r2SCAN gives Sr$_{2}$Rh$_{2}$Ir (Immm) a ρλ along the worst axis of 224 ×10⁻¹⁶ Ω m².
r2SCAN predicts that RbGaSi₃O₈ (P1̄, No. 2) has an elastic constant C$_{24}$ of -15.3 GPa, an elastic constant C$_{25}$ of -10.8 GPa, an elastic constant C$_{26}$ of -18.4 GPa, an elastic constant C$_{34}$ of -18.8 GPa, an elastic constant C$_{35}$ of -12.9 GPa and an elastic constant C$_{36}$ of -1.3 GPa.
r²SCAN + spin-orbit coupling predicts that conduction-band electrons in Cd$_{2}$Ru(CN)$_{6}$ (P$\bar{3}$1m) has a thermoelectric power (TEP) at 600 K with doping of 1e+18 per cubic centimetre of -572 uV/K, a thermoelectric power (TEP) at 600 K with doping of 1e+19 per cubic centimetre of -376 uV/K, a thermoelectric power (TEP) at 600 K with doping of 1e+20 per cubic centimetre of -197 uV/K and a thermoelectric power (TEP) at 600 K with doping of 1e+21 per cubic centimetre of -106 uV/K.
r2SCAN gives BaCu$_{2}$F$_{8}$ (C2) (remark: without LO-TO splitting) a highest-frequency Γ mode without LO–TO splitting of 653 cm-1.
r²SCAN+rVV10 predicts that monolayer palladium disulfide stacked on monolayer tungsten diselenide has an interface binding energy of 16.5 meV Å⁻², an interface spacing of 3.30 Å and an interfacial dipole shift of 0.00968 eV.
r²SCAN+rVV10 gives BaSrMgTe₃ (Pnma) (absolute temperature 300 K) a lattice thermal conductivity along the a axis within a single 100 nm grain of 0.72 W m⁻¹ K⁻¹, a κ$_{L}$ along b in a single 100 nm grain of 1.2 W m⁻¹ K⁻¹ and a phonon thermal conductivity in the c direction inside one 100 nm grain of 0.61 W m⁻¹ K⁻¹.
r2SCAN predicts that Pd5PtAg4 (P4/mmm) (remark: metallic, and in good metals electrons carry most of the heat) has a B/G of 3.13, a speed of longitudinal sound waves of 4.23 km s⁻¹, a sound velocity v$_{T}$ (shear mode) of 2.00 km s⁻¹, an average acoustic velocity of 2.25 km s⁻¹, a Debye temperature of 267 K and a theoretical minimum κ$_{L}$ of 0.73 W m⁻¹ K⁻¹.
r2SCAN gives Sr$_{2}$Cu$_{2}$SeSF$_{2}$ (P4mm) an E$_{f}$ of -2.28 eV per atom.
r²SCAN+U+rVV10 shifted to the HSE06 gap predicts that Mg$_{5}$MnCl$_{12}$ (C2/m) has a refractive index at 589 nm normal to the ab plane of 1.73, a refractive index for 589 nm light polarised parallel to the b-axis of 1.76 and a refractive index along the a axis at 589 nm of 1.76.
r²SCAN+U predicts that NiCo(TeO3)2 (C2) (at 600 K) has an ω at 50% κ$_{ph}$ accumulation of 42 cm-1 and an ω at 90% κ$_{ph}$ accumulation of 242 cm-1.
r²SCAN+rVV10 predicts that C$_{4}$H$_{17}$B$_{11}$ (P2$_{1}$/m) has an elastic constant C$_{11}$ of 15.0 GPa, an elastic constant C$_{12}$ of 7.4 GPa, an elastic constant C$_{13}$ of 7.8 GPa, an elastic constant C$_{22}$ of 16.1 GPa, an elastic constant C$_{23}$ of 4.5 GPa and an elastic constant C$_{33}$ of 22.4 GPa.
r2SCAN predicts that La$_{3}$YSc$_{4}$O$_{12}$ (Pm) (absolute temperature 600 K) has an ω at 50% κ$_{ph}$ accumulation of 55 cm-1 and an ω at 90% κ$_{ph}$ accumulation of 262 cm-1.
r²SCAN+U gives BiFe(BO$_{3}$)$_{2}$ (R$\bar{3}$) a highest spin moment in any atom-centred sphere of 4.07 Bohr magnetons.
r²SCAN+rVV10 gives a-(SiO$_{2}$)$_{0.81}$(Li$_{2}$O)$_{0.125}$(Y$_{2}$O$_{3}$)$_{0.065}$ (remark: a learned potential made the glass; this method failed its lab check; its conductivities tend to be low) a κ$_{AF}$ at 100 K of 0.435 W m⁻¹ K⁻¹, a κ$_{AF}$ at 150 K of 0.601 W m⁻¹ K⁻¹, a κ$_{AF}$ at 200 K of 0.717 W m⁻¹ K⁻¹, a κ$_{AF}$ at 250 K of 0.801 W m⁻¹ K⁻¹, a κ$_{AF}$ at 400 K of 0.952 W m⁻¹ K⁻¹ and a κ$_{AF}$ at 500 K of 1.01 W m⁻¹ K⁻¹.
HSE06 gives CaPtAs$_{2}$O$_{8}$ (C2/m) ((001)-plane biaxial strain: -1%) a theoretical band gap E$_{g}$ of 3.37 eV.
r²SCAN+rVV10 predicts that C$_{11}$H$_{10}$N$_{4}$O$_{3}$ (P$\bar{1}$) has a bulk modulus K of 18 GPa.